We ran DFT-r2SCAN on the Ge₃Nb₁₂Sb (331) surface (space group Fm-3) and found that its surface energy γ is 2.05 J/m^2.
We ran r2SCAN+rVV10 on the (100) surface of BaZnSbP (space group P4/nmm) and found that its surface energy γ is 0.67 J/m^2.